Simulation summary

We ran r2SCAN on Sr₆PdAg₂ [P2₁/c, #14] and found that its energy above hull is 25 meV/atom, its cohesive energy is 2.56 eV/atom, its states at Fermi level is 0.66 per eV per atom, its unenhanced Sommerfeld coefficient is 13.95 mJ/(mol K²) and its density is 3.99 g/cm³. We ran r2SCAN on HfMoCu [P4/nmm] and found that its energy above hull is 17 meV/atom, its cohesive energy is 5.45 eV/atom, its states at Fermi level is 0.42 per eV per atom, its unenhanced Sommerfeld coefficient is 3.00 mJ/(mol K²), its density is 11.61 g/cm³ and its formation energy with spin-orbit coupling is -0.160 eV/atom. We ran r2SCAN on SrPd₄Ag [F4̄3m, #216] and found that its energy above hull is 43 meV/atom, its cohesive energy is 3.85 eV/atom, its states at Fermi level is 0.60 per eV per atom, its unenhanced Sommerfeld coefficient is 8.52 mJ/(mol K²) and its density is 9.32 g/cm³. When SrNbO3 [Imma] is calculated with r2SCAN, the energy above hull is 1 meV/atom, the cohesive energy is 6.44 eV/atom, the states at Fermi level is 0.25 per eV per atom, the unenhanced Sommerfeld coefficient is 2.90 mJ/(mol K²) and the density is 5.79 g/cm³.